Simulation summary

Compound; Space group; System; Method; Workfunction [eV]
CaY2Au3; P4/mmm; (101) surface, 10.1 Å film; optB88-vdW; 3.62